Compound	Case	Functional	Energy of formation for net charge 0 with the electron chemical potential at the VBM [eV]	Energy of formation for net charge -1 with the electron chemical potential at the VBM [eV]
3C-carborundum	substitutional titanium on the silicon site, at the allowed chemical potentials that minimize its formation energy	r2SCAN with HSE06 band edges	2.44	5.41